DFT-r2SCAN gives Rh2HfLa (#123) a mean imaginary dielectric constant ε₂ due to interband transitions at wavelengths of 800 to 2500 nm of 35.

DFT-r2SCAN gives ZrTiCu2Sn4 (P4mm) a mean imaginary dielectric constant ε₂ due to interband transitions at wavelengths of 800 to 2500 nm of 30.